Within r2SCAN meta-GGA, the hexagonal PtPb(10-11) surface (outermost layer a half-occupied layer of Pt, subsurface Pb) is found to have an outer atoms move out from slab middle (Pt) of -0.52 Å.
Within r2SCAN meta-GGA, Ag2Sc2HfS6 in P-31m is found to have a highest phonon frequency of 368 cm-1, a highest longitudinal phonon frequency at gamma of 365 cm-1, a mean phonon frequency of 190 cm-1, a Debye temperature of the mean phonon frequency of 365 K, a widest phonon gap of 13 cm-1 and a zero point energy of 35.4 meV/atom.